Computed values

Compound & Symmetry & System & Functional & Result \\
\hline
hexagonal Zr3Mo3As2P & P-62m & - & DFT-PBE & net spin moment 0.00 Bohr magnetons per atom \\
orthorhombic strontium metasilicate & Pna2_1 & - & DFT-r2SCAN & r2SCAN high-frequency relative permittivity 2.75 \\
hexagonal LuHS & P-6m2 & - & r2SCAN+D4, averaged at 300 K & average hole effective mass 0.23 m₀ \\
trigonal In3PAs2 & P3m1 & (11-20) slab, 6.5 Å film & DFT (LDA) & conduction band minimum below the vacuum level 4.62 eV \\
HgZnS2 & Cm & +0.8% biaxial strain in the (001) plane & DFT-PBEsol & hole effective mass mh* harmonically averaged over directions 0.161 m₀ \\
Rb2GeO3 & Cmc21 & - & r2SCAN+U & volumetric mass density 4.01 g/cm^3 \\
tetragonal LaAl4 & I4/mmm & - & DFT-PBEsol & calculated energy gap 0.00 eV \\
GdIr2Si2 & P4/nmm & - & DFT-r2SCAN & volumetric mass density 11.87 g/cm^3; ΔE vs. competing phases 33 meV per atom; E_coh 6.64 eV per atom; DOS at EF 0.41 per eV per atom \\